Crystal; Symmetry; Theory; Result
Na₂Al(OH)₄Cl; P4/nmm, tetragonal; r2SCAN; "Cl 3p PDOS per atom integrated over occupied states 5.7; occupied Cl 3p band center relative to the valence band maximum -0.76 eV"
TiNb3C4; Cmmm; r2SCAN; "Ti 3d PDOS per atom integrated over occupied states 2.7; centroid of the occupied Ti 3d PDOS (E_F = 0) -3.72 eV; Nb 4d PDOS per atom integrated over occupied states 3.9; C 2p PDOS per atom integrated over occupied states 3.3; centroid of the occupied C 2p PDOS (E_F = 0) -4.26 eV"
Ba2AlMoO6; I4/mmm; r2SCAN+U; "O 2p PDOS per atom integrated over occupied states 5.1; occupied O 2p band center relative to the valence band maximum -3.50 eV"
C₂₄H₂₂N₄O₆; P-1, triclinic; r2SCAN+rVV10; "N 2p PDOS per atom integrated over occupied states 3.2; occupied N 2p band center relative to the valence band maximum -5.97 eV"